Simulation summary

β-gallium(III) oxide (C2/m), point defect Li(i), at the defect's most favorable μ limit
functional: r²SCAN with HSE06 band edges
defect formation energy E^f for a mid-gap Fermi level: 0.61 eV